First-principles data

Q: What does r²SCAN give for EuClF (P4/nmm)?
A: The vibrational free energy (50 K) is 31 meV/atom, the vibrational free energy (100 K) is 27 meV/atom, the vibrational free energy (200 K) is 8 meV/atom, the vibrational free energy (298 K) is -22 meV/atom, the vibrational free energy (600 K) is -156 meV/atom and the vibrational free energy (1000 K) is -394 meV/atom.

Q: What does HSE06 + spin-orbit coupling give for Bi2SeS2 (R-3m)?
A: The undoped carriers of each sign (300 K) is 5.2e+13 per cm³, the undoped carriers of each sign (600 K) is 1e+17 per cm³ and the undoped carriers of each sign (900 K) is 1.8e+18 per cm³.

Task: estimate the r²SCAN+rVV10 result for K4VP2S9 (Pna2_1).
Answer: bulk over shear modulus 1.97, longitudinal sound speed 4.08 km/s, transverse sound speed 2.24 km/s, mean sound speed 2.50 km/s, Debye temperature 252 K and minimum lattice thermal conductivity 0.55 W/(m K)

Task: estimate the r²SCAN result for GdAlO2 (Pmn2_1) (remark: the magnetic order is undecided).
Answer: largest atomic moment 7.29 μB, magnetisation 0.16 T, size of the spin polarisation at Fermi level 1 % and lead of parallel spins over the best other order -15 meV per magnetic atom

Task: estimate the CCSD(T) embedded in RPA+ result for Sb_i migration in zinc-blende InP (singly positive) (remark: The region's orbitals weren't clearly set apart from the rest in both structures, so the two regions may not be alike).
Answer: migration barrier (in all three dimensions) 0.96 eV

Task: estimate the r²SCAN+rVV10 result for CrO3 (Pmc2_1).
Answer: formation energy -1.61 eV per atom
Measurements on CrO3 (Ama2) find a formation enthalpy of -595 kJ/mol (298 K).

Task: estimate the r²SCAN+rVV10 result for CsNaNbBr6 (P-31c).
Answer: effective density of valence states at 300 K 1.3e+20 per cm³, distance to the next valence band of its spin 0.00 eV and distance to the valence top of the other spin 1.85 eV

Q: What does vdW-DF2 give for CaY2S3O (Cm)?
A: The volume is 24.1 Å³ per atom.

Q: What does r²SCAN give for WNi5Pt6 (Immm)?
A: The volume is 13.4 Å³ per atom.

Q: What does r²SCAN give for BaPt2Au4 (I4/mmm)?
A: The nearest neighbours (Pt–Pt) is 2.77 Å, the nearest neighbours (Au–Au) is 2.78 Å and the nearest neighbours (Ba–Au) is 3.04 Å.

Task: estimate the PET-OMat-S (machine-learned potential) result for ordered In0.2Ga0.4Al0.4Sb (I-4m2).
Answer: lowest optical phonon at the zone centre (negative if imaginary) 39.09 cm⁻¹, mean lattice thermal conductivity at 300 K 11.05 W/(m K), lattice thermal conductivity across the c axis at 300 K 12.97 W/(m K) and mean lattice thermal conductivity at 300 K with a single isotope of each element 11.16 W/(m K)

Q: What does r²SCAN give for MnIr4Ga (P-3m1)?
A: The density is 17.64 g/cm³, the energy above competing phases is 132 meV/atom, the cohesive energy is 5.97 eV/atom and the states at Fermi level is 0.70 per eV per atom.